- Ca1 Mn2 O6 Pu1 [R3]: hybrid DFT (HSE06) max abs(m) in Pu atomic spheres 4.05 μ_B, max abs(m) in Mn atomic spheres 3.33 μ_B
- LiNiPa2S5 [Cmc21]: hybrid DFT (HSE06) max abs(m) in Ni atomic spheres 0.86 μ_B, max abs(m) in Pa atomic spheres 0.85 μ_B
- Tl2NpO2F4 [C2/m]: hybrid DFT (HSE06) max abs(m) in Np atomic spheres 0.82 μ_B
- Br8 Fe2 Mn1 [C2/m]: hybrid DFT (HSE06) max abs(m) in Mn atomic spheres 4.52 μ_B, max abs(m) in Fe atomic spheres 3.88 μ_B, max abs(m) in Br atomic spheres 0.18 μ_B
- Mg1 O6 Sr2 Tc1 [Fm-3m]: hybrid DFT (HSE06) max abs(m) in Tc atomic spheres 0.55 μ_B
- Cr1 Mg1 O5 Si1 [C2/c]: hybrid DFT (HSE06) max abs(m) in Cr atomic spheres 1.74 μ_B, max abs(m) in O atomic spheres 0.11 μ_B
- B2 Cs2 O6 Pa1 [R-3m]: hybrid DFT (HSE06) max abs(m) in Pa atomic spheres 0.80 μ_B
- MgTiI4 [P2/m]: hybrid DFT (HSE06) max abs(m) in Ti atomic spheres 1.68 μ_B